Simulation summary

Crystal  Symmetry  Method  Result
Ca3Hf2ZrSb6  Cm  HSE06 hybrid DFT  volume of the conventional unit cell 682.9 Å³; number of formula units Z 2; volume per atom 28.45 Å³
orthorhombic Ta₃Mo₅  Cmmm  DFT (PBEsol)  volume of the conventional unit cell 257.2 Å³; number of atoms in the cell 16
trigonal AgCoRhF₆  P312  r2SCAN meta-GGA  volume of the conventional unit cell (9 atoms) 125.8 Å³
tetragonal AuAsO₄  I4̄  WC  volume of the conventional unit cell 166.2 Å³; number of formula units Z 2
C  R-3m  GFN1-xTB (tight binding)  volume of the conventional unit cell (hexagonal axes, 12 atoms) 104.4 Å³; volume per atom 8.699 Å³
triclinic La₁₇Sn₆VO₃₆  P1  r2SCAN meta-GGA  volume of the conventional unit cell 1040 Å³; number of formula units Z 1
wolframite-type ScTaO4  P2/c  r²SCAN+rVV10  volume of the conventional unit cell (12 atoms) 138.6 Å³
monoclinic AlRuVO₅  P2/c  r²SCAN+U  volume of the conventional unit cell (Z = 8) 609.3 Å³
orthorhombic Be(N₃)Cl  Pmma  r²SCAN+rVV10  volume of the conventional unit cell (Z = 2) 140.7 Å³
zinc-blende cadmium(II) oxide  -  AM05  volume of the conventional unit cell 131.5 Å³; number of formula units Z 4; volume per atom 16.44 Å³
trigonal BeZnSeTe  P3m1  DFT (PBEsol)  volume of the conventional unit cell (4 atoms) 89.20 Å³; volume per atom 22.30 Å³
monoclinic RbCsAg₃AuAs₂  Cm  HISS+SOC  volume of the conventional unit cell 558.6 Å³; number of atoms in the cell 16
rhombohedral TiV(PO₄)₃  R3c  r2SCAN meta-GGA  volume of the conventional unit cell (hexagonal axes, 102 atoms) 1337 Å³
KTbS2  R-3m  DFT (PBEsol)  volume of the conventional unit cell (hexagonal axes, 12 atoms) 302.9 Å³
NaCl-type gallium(III) arsenide  -  DFT (PBEsol)  volume of the conventional unit cell (8 atoms) 149.2 Å³; volume per atom 18.65 Å³
Na2NI  P-6m2  DFT-LDA  volume of the conventional unit cell 177.8 Å³; number of formula units Z 2